r2SCAN predicts that the (0001) surface of Nb2In4C5 (space group R-3m) has a surface formation energy of 0.3 J m-2.

r2SCAN predicts that the (100) face of calcium iron nitride Ca3Fe3N5 (space group P-1, #2) (outermost layer N, subsurface Ca) has a surface formation energy of 1.1 J m-2.

r2SCAN gives the (101) intermetallic Mn4Co5Ga surface (space group P4/mmm, #123) a surface formation energy of 2.2 J m-2.

PBEsol predicts that the (10-14) intermetallic NiZnAl4 surface (space group R-3m, #166) (NM calculation) has a surface formation energy of 1.3 J m-2.

PBEsol predicts that the (010) face of cobalt aluminum silicide CoAl2Si2 (space group C2/m, #12) (3.7 Å slab) has a surface formation energy of 1.6 J m-2.

r2SCAN predicts that the (010) surface of Sc2BiTe (space group Pbcm) has a surface formation energy of 0.8 J m-2.

PBEsol gives the (001) intermetallic TaRh surface (space group P4/nmm, #129) (11.9 Å slab) a surface formation energy of 3.1 J m-2.

PBEsol gives the (110) intermetallic Y4AuAl3 surface (space group P4/mmm, #123) (7.6 Å slab) a surface formation energy of 1.2 J m-2.

r2SCAN gives the (100) face of barium gold silver germanide BaAuAgGe2 (space group I-4m2, #119) (6.9 Å slab) a surface formation energy of 0.8 J m-2.

r2SCAN+rVV10 predicts that the (112) face of scandium indium sulfide ScInS3 (space group I41/amd, #141) has a surface formation energy of 0.6 J m-2.

r2SCAN predicts that the (101) face of terbium scandium selenide TbScSe2 (space group C2/m, #12) has a surface formation energy of 0.6 J m-2.

r2SCAN gives the (211) B2 MgAu surface a surface formation energy of 1.0 J m-2.

r2SCAN predicts that the (111) face of gallium silicide GaSi23 (space group Pm-3n, #223) has a surface formation energy of 1.1 J m-2.

r2SCAN gives the (131) Sc6C2NS3 surface (space group C2/m, #12) (outermost layer 3 Sc, subsurface C2NS3) a surface formation energy of 1.0 J m-2.

HSE06 gives the (100) surface of BaZn2AsSb (space group P4/nmm) (9.7 Å film) (remark: doubtful: it includes the strain energy of another functional's geometry) a surface formation energy of 0.4 J m-2.

PET-OMat-S (machine-learned potential) gives the (101) intermetallic Fe4Pt5Ni4 surface (space group I4/m, #87) (3.4 Å slab) a surface formation energy of 2.1 J m-2.